First-principles data

sodium scandium indium iodide Na2ScInI6 in R3, no. 146
functional: r2SCAN+rVV10
main component Vzz of the EFG tensor at Sc: -0.011 ×10²¹ V/m²
η of the EFG at Sc: 0.00
Sc quadrupolar coupling constant CQ (absolute value): 0.056 MHz
Sc NQR frequency ν_NQR (highest line): 0.012 MHz
main component Vzz of the EFG tensor at In: 0.28 ×10²¹ V/m²
η of the EFG at In: 0.00

wurtzite-derived Mg2PN3, temp. 600 K
functional: DFT (r2SCAN)
κ_lat: 12 W/m-K
lattice thermal conductivity κ_pure of isotopically pure material: 12 W/m-K
lattice thermal conductivity at a grain size of 100 nm: 8.4 W/m-K
thermal diffusivity due to phonons: 3.7 mm²/s
isochoric volumetric heat capacity: 3.33 MJ/(m³ K)
heat-capacity-weighted mean anharmonic linewidth relative to frequency (%): 2.1

copper antimonide CuSb2 in Pnnm, no. 58
functional: DFT (r2SCAN)
shear elastic modulus: 24 GPa
Young's modulus (Y): 66 GPa

Hf-Cu-Sn compound Hf3Cu4Sn4 in I-42m, no. 121
functional: DFT (r2SCAN)
compression modulus: 104 GPa

strontium indium tantalum oxide Sr2InTaO6 in C2/m, no. 12, Pm-for-Sr substitution, in the growth environment that most promotes this defect
functional: r2SCAN with HSE06 band edges
formation energy in the +1 charge state with the Fermi level at the valence band maximum: -3.11 eV
formation energy in the 0 charge state with the Fermi level at the valence band maximum: 2.00 eV
formation energy in the -1 charge state with the Fermi level at the valence band maximum: 7.17 eV

titanium niobium carbide Ti3NbC4 in I4/mmm, no. 139
functional: PBEsol with the coupling to phonons
Sommerfeld constant γ: 6.86 mJ/(mol K²)

HfAuGeSi in P4/nmm, on the lattice of HfCuGeSi
functional: DFT (PBEsol)
calculated bandgap energy: 0.0 eV

Pm-3m PrMg(111)/Fm-3m ZrO2(111) interface
functional: r2SCAN+rVV10 with HSE06 band edges
remark: this method failed a lab check: a barrier's change between two metals on one substrate; 4f levels left out
n-type barrier height: 0.58 eV
p-type barrier height: 4.41 eV

SnP (tin monophosphide) in P-3m1, no. 164
functional: r2SCAN+rVV10
ΔHf: 0.0 eV/atom

calcium thallium nitride Ca7Tl3N2 in Cmmm, no. 65
functional: DFT (r2SCAN)
orbital-resolved DOS at EF for Ca 3d (eV⁻¹ per Ca atom): 0.26
orbital-resolved DOS at EF for Tl 6s (eV⁻¹ per Tl atom): 0.018
orbital-resolved DOS at EF for Tl 6p (eV⁻¹ per Tl atom): 0.91
orbital-resolved DOS at EF for N 2p (eV⁻¹ per N atom): 0.082

Th-Fe-Ir compound ThFeIr2 in P4/mmm, no. 123
functional: DFT (r2SCAN)
net magnetization: 0.0 μB per atom

(001)-oriented AuSbTe surface in C2/c, no. 15, outermost layer Te, subsurface Au, from the bulk band edges
functional: hybrid DFT (HSE06)
surface electron affinity χ: 5.1 eV

Hg2O(NO3) in P21/c, no. 14
functional: r2SCAN+rVV10
average QTAIM atomic volume of Hg: 22.2 Å³
average QTAIM atomic volume of N: 5.3 Å³
average QTAIM atomic volume of O: 13.2 Å³

LuRh3B in Pm-3m
functional: DFT (r2SCAN)
absorptive part of the interband relative permittivity at 3 eV: 14
absorptive part of the interband relative permittivity at 5 eV: 8.9

gallium molybdenum selenide GaMo4Se8 in F-43m, no. 216
functional: DFT (r2SCAN)
remark: has imaginary modes
most imaginary phonon frequency: -127 cm-1

Ni3C in Pnma
functional: DFT (r2SCAN)
reflectance at a wavelength of 450 nm: 49 %
reflectance at a wavelength of 550 nm: 54 %
reflectance at a wavelength of 633 nm: 60 %
reflectance at a wavelength of 650 nm: 61 %